Simulation summary

D0a NbPt3, at T = 600 K; r2SCAN (remark: metallic, and in good metals electrons carry most of the heat; the lattice part leaves out scattering by electrons, so may be too high); κ_lat: 2.3 W m⁻¹ K⁻¹; lattice thermal conductivity κ_pure of isotopically pure material: 2.3 W m⁻¹ K⁻¹; polycrystalline lattice thermal conductivity (100 nm grain size): 2.0 W m⁻¹ K⁻¹; lattice heat diffusivity: 0.89 mm²/s; isochoric heat capacity per unit volume: 2.62 MJ/(m³ K); anharmonic phonon line width in % of frequency (heat-capacity-weighted average): 2.5
AgBiSCl2 (space group Cmcm, #63), Ni_{Bi} center, at the chemical potential limit most favorable to the defect; r2SCAN with HSE06 band edges; ΔHf (EF = E_VBM + Eg/2): 1.13 eV
Ag2NiO3 (silver nickel oxide) (space group Cm, #8); r2SCAN; volume: 12 A^3/atom
FrAuCl4 (space group C2/c); r2SCAN+rVV10; energy separation between the two highest valence bands: 0.00 eV
LiBi3S5 (space group C2/m); r2SCAN; computed band gap: 1.5 eV
cubic BAs, C_{As}-H_{i} pair; HSE06; binding energy for (C_{As}–H_{i})⁰ formed from C_{As}⁻ + H_{i}⁺ (energy cost of separating the pair): 1.93 eV; binding energy for (C_{As}–H_{i})⁻ formed from C_{As}⁻ + H_{i}⁰ (energy cost of separating the pair): 1.37 eV
RaPtPoO6 (space group P312); r2SCAN; electron effective mass m*: 1.20 m_0
intermetallic Ca2Ni3Ga5 (space group Ibam, #72); r2SCAN; electric field gradient Vzz at Ca: 1.33 ×10²¹ V/m²; Ca quadrupolar asymmetry parameter ηQ: 0.33; Ca quadrupolar coupling magnitude: 1.31 MHz; highest ν_NQR(Ca): 0.278 MHz